First-principles data

monoclinic Cd₃Se₂S (Cc) | r²SCAN+rVV10 | specific heat c_v at 298 K: 0.270 J/(g K)
monoclinic C₇H₇CaNO₆ (C2/c) | r²SCAN+rVV10 | specific heat c_v at 298 K: 1.03 J/(g K)